crystal  space group  theory  remark  result
HgGaSbTe  R3m, no. 160  r2SCAN meta-GGA  without scattering by electrons  lattice thermal conductivity along a at 300 K by the Boltzmann equation in r2SCAN 2.33 W/(m K); lattice thermal conductivity along b at 300 K by the Boltzmann equation in r2SCAN 2.33 W/(m K); lattice thermal conductivity along c at 300 K by the Boltzmann equation in r2SCAN 1.40 W/(m K); mean lattice thermal conductivity with one isotope of each element at 300 K by the Boltzmann equation in r2SCAN 2.03 W/(m K); lattice thermal conductivity in its best direction at 300 K by the Boltzmann equation in r2SCAN 2.33 W/(m K)
AgZn<sub>5</sub>  P4/mmm, no. 123  HSE06 hybrid DFT  -  volume 15.4 Å³/atom